DFT results

Q: What does SCAN+rVV10 give for Pb3SiO8 (Immm) (remark: doubtful: it includes the strain energy of another functional's geometry)?
A: The formation energy is -1.35 eV/atom.

Task: estimate the r2SCAN shifted to the HSE06 gap result for Fr4RhO5 (I4).
Answer: n_∞ 2.16, clamped-ion dielectric permittivity ε(∞) 4.65, refractive index at 589 nm 2.77, long-wavelength birefringence 0.276, birefringence at 589 nm 0.807 and direct optical absorption onset E_onset at 1 μm⁻¹ 2.11 eV

Task: estimate the r2SCAN+rVV10 shifted to the HSE06 gap result for the cesium lithium gallium selenide Cs2Li3GaSe4 (Ibam).
Answer: refractive index along the a axis at 589 nm 2.20, index of refraction along b at a wavelength of 589 nm 2.21 and refractive index at 589 nm for light polarized along c 2.19

Task: estimate the r²SCAN result for SrHfPt intermetallic (P4/nmm).
Answer: Im ε_inter at ħω = 3 eV 5.8 and Im ε_inter at ħω = 5 eV 7.6

Q: What does r2SCAN+rVV10 with HSE06 band edges give for the Os(10-10)/1L-InSe contact (remark: the sheet didn't stay whole; this method failed a lab check: a barrier's change between two contacts, against spectra)?
A: The n-type Schottky barrier is 0.922 eV and the p-type Schottky barrier is 1.49 eV.

Q: What does r²SCAN give for Ba2Ag3AuZn4 intermetallic (P-4m2)?
A: The wavelength at the reflectance minimum is 630 nm and the minimum reflectance of the dip is 65 %.

Q: What does r²SCAN give for Ti2CrSn4 intermetallic (Cmce)?
A: The largest local moment is 3.65 μB, the μ_0M_s is 0.00 T, the magnitude of the spin polarisation of the Fermi-level density of states is 0.00 % and the energy change from FM to the most stable non-FM ordering is -191 meV per magnetic atom.

Q: What does r²SCAN give for Ti6AlBi2 (P-62m)?
A: The reflectance at 450 nm is 50 %, the reflectance at 550 nm is 46 %, the reflectance at 633 nm is 49 % and the reflectance at 650 nm is 50 %.

Q: What does r²SCAN give for the calcium silver germanide Ca4Ag3Ge (R-3m)?
A: The formation energy is -0.41 eV/atom.

Task: estimate the r²SCAN result for TiTaMo6 intermetallic (P4/mmm).
Answer: D(E_F) with spin-orbit interaction 0.56 per eV per atom

Task: estimate the LDA result for the silver zinc aluminum oxide AgZn2AlO4 (I-42m).
Answer: lowest optical-branch frequency at the BZ center (negative for an imaginary mode) 57.07 cm-1

Task: estimate the HSE03 result for a (010) slab of cesium vanadium chloride CsVCl6 (C2/m) (d_slab = 13.8 Å) (remark: doubtful: it includes the strain energy of another functional's geometry).
Answer: E_surf 0.03 J m⁻²

Task: estimate the r²SCAN result for the strontium rhodium titanium oxide Sr3RhTiO7 (I4mm).
Answer: spin polarisation of the current -60 %

Q: What does r2SCAN+rVV10 give for ordered Ba0.25Ca0.75S (P4/mmm)?
A: The NN Ca–S separation is 2.77 angstrom and the NN Ba–S separation is 2.96 angstrom.

Q: What does r2SCAN+U shifted to the HSE06 gap give for K2UO2(C2O4)(SO4)·3H2O (P-1)?
A: The n (λ = 589 nm, E at 37° to a) is 1.59, the RI at 589 nm (close to the ab-plane normal) is 1.60 and the real part of the refractive index at 589 nm with the electric field 30° off the b axis is 1.63.

Q: What does r²SCAN give for TaNi2 intermetallic (I4/mmm)?
A: The incompressibility is 235 GPa.